First-principles data

formula, space group, theory, slope of ln(magnetic moment) vs. ln(volume), hydrostatic bulk modulus [GPa]
orthorhombic BFeW, No. 62, r²SCAN, 2.58, 284
Ca2YCu, P4mm, r²SCAN, 0.40, 31.2